Simulation summary

compound, symmetry, theory, result
YScIn2Te4, "P2/m, monoclinic", r2SCAN+rVV10, minimum scandium–tellurium bond distance d_min 2.97 Å; minimum yttrium–tellurium bond distance d_min 3.06 Å; minimum indium–tellurium bond distance d_min 3.30 Å
Lu3Pd4, R-3, DFT-r2SCAN, minimum lutetium–palladium bond distance d_min 2.81 Å; first-neighbor distance r(Pd–Pd) 2.83 Å